Computed values

Within r2SCAN meta-GGA, Sc₂IrAl₃ [R3̄m] is found to have a quadrupole coupling size (Al) of 5.95 MHz and a highest NQR line (Al) of 1.78 MHz.

ZnCoTeO₆ [P3̄1c] was studied in r2SCAN+U, where its quadrupole coupling size (O) equals 8.12 MHz and its highest NQR line (O) equals 2.39 MHz.